| crystal | space group | theory | result |
|---|---|---|---|
| La<sub>3</sub>Cu<sub>4</sub>P<sub>4</sub>O<sub>2</sub> | I4/mmm, #139 | r2SCAN meta-GGA | O quadrupolar coupling magnitude 0.580 MHz; highest ν<sub>NQR</sub>(O) 0.174 MHz |
| Ca2Cu3GaAl4 | P-4m2 | r2SCAN meta-GGA | Ga quadrupolar coupling magnitude 15.2 MHz; highest ν<sub>NQR</sub>(Ga) 7.60 MHz |
| MgHf2Cu2 | P4/mbm | r2SCAN meta-GGA | Hf quadrupolar coupling magnitude 1344 MHz; highest ν<sub>NQR</sub>(Hf) 285 MHz; electric field gradient V<sub>zz</sub> at Cu -2.70 ×10²¹ V/m²; η of the EFG at Cu 0.31; Cu quadrupolar coupling magnitude 14.4 MHz; highest ν<sub>NQR</sub>(Cu) 7.30 MHz |
| MgMnAlS4 | Imma | r2SCAN meta-GGA | Mn quadrupolar coupling magnitude 13.4 MHz; highest ν<sub>NQR</sub>(Mn) 3.91 MHz; electric field gradient V<sub>zz</sub> at Al -0.97 ×10²¹ V/m²; η of the EFG at Al 0.41; Al quadrupolar coupling magnitude 3.43 MHz; highest ν<sub>NQR</sub>(Al) 0.999 MHz |
| AlBr<sub>3</sub>·6H<sub>2</sub>O | R-3c, #167 | r2SCAN+rVV10 | O quadrupolar coupling magnitude 9.25 MHz; highest ν<sub>NQR</sub>(O) 2.65 MHz; electric field gradient V<sub>zz</sub> at Br -9.73 ×10²¹ V/m²; η of the EFG at Br 0.50; Br quadrupolar coupling magnitude 72.6 MHz; highest ν<sub>NQR</sub>(Br) 37.8 MHz |
| Ca<sub>2</sub>Ir<sub>2</sub>Sb | C2/c, #15 | r2SCAN meta-GGA | Sb quadrupolar coupling magnitude 117 MHz; highest ν<sub>NQR</sub>(Sb) 32.0 MHz |
| SrCuMnSe3 | P21/m | r2SCAN meta-GGA | Cu quadrupolar coupling magnitude 9.29 MHz; highest ν<sub>NQR</sub>(Cu) 5.06 MHz; electric field gradient V<sub>zz</sub> at Mn 0.68 ×10²¹ V/m²; η of the EFG at Mn 0.81; Mn quadrupolar coupling magnitude 5.44 MHz; highest ν<sub>NQR</sub>(Mn) 1.48 MHz |
| MgCrRh<sub>6</sub> | P4/mmm, #123 | r2SCAN meta-GGA | Cr quadrupolar coupling magnitude 2.35 MHz; highest ν<sub>NQR</sub>(Cr) 1.18 MHz |
| PdCuAu<sub>5</sub> | Cmmm, #65 | r2SCAN meta-GGA | Cu quadrupolar coupling magnitude 6.65 MHz; highest ν<sub>NQR</sub>(Cu) 3.35 MHz |
| Mg<sub>2</sub>CoRuP<sub>2</sub> | Ibam, #72 | r2SCAN meta-GGA | Co quadrupolar coupling magnitude 19.5 MHz; highest ν<sub>NQR</sub>(Co) 3.97 MHz; electric field gradient V<sub>zz</sub> at Ru -3.58 ×10²¹ V/m²; η of the EFG at Ru 0.69; Ru quadrupolar coupling magnitude 39.8 MHz; highest ν<sub>NQR</sub>(Ru) 11.1 MHz |
| La2NiBi | Pnma | r2SCAN+rVV10 | Bi quadrupolar coupling magnitude 118 MHz; highest ν<sub>NQR</sub>(Bi) 19.1 MHz |
| CoRu<sub>2</sub>Al<sub>3</sub> | P4/mmm, #123 | r2SCAN meta-GGA | Ru quadrupolar coupling magnitude 7.96 MHz; highest ν<sub>NQR</sub>(Ru) 2.22 MHz |
| Ba2MgZn3In4 | P-4m2 | r2SCAN meta-GGA | Mg quadrupolar coupling magnitude 3.52 MHz; highest ν<sub>NQR</sub>(Mg) 1.06 MHz |
| α-LiAlSi<sub>2</sub>O<sub>6</sub> | - | r2SCAN meta-GGA | Al quadrupolar coupling magnitude 2.69 MHz; highest ν<sub>NQR</sub>(Al) 0.717 MHz; electric field gradient V<sub>zz</sub> at Si -2.77 ×10²¹ V/m²; η of the EFG at Si 0.29 |
| MgZr<sub>3</sub>Zn<sub>2</sub> | P4/mmm, #123 | r2SCAN meta-GGA | Zn quadrupolar coupling magnitude 2.90 MHz; highest ν<sub>NQR</sub>(Zn) 0.871 MHz |
| RbNaAg<sub>2</sub>Cl<sub>4</sub> | I222, #23 | r2SCAN+rVV10 | Na quadrupolar coupling magnitude 0.662 MHz; highest ν<sub>NQR</sub>(Na) 0.370 MHz; electric field gradient V<sub>zz</sub> at Ag -14.5 ×10²¹ V/m²; η of the EFG at Ag 0.57; electric field gradient V<sub>zz</sub> at Cl 10.3 ×10²¹ V/m²; η of the EFG at Cl 0.15 |